Calculated properties

Task: estimate the optB88-vdW result for tetragonal CeNI (P4/nmm).
Answer: unit cell volume (Z = 2) 151.3 Å³

Task: estimate the PBE result for Zr6IrNi6Al16 (Fm-3m).
Answer: cell volume V 1781 Å³, number of atoms in the cell 116 and volume per atom 15.35 Å³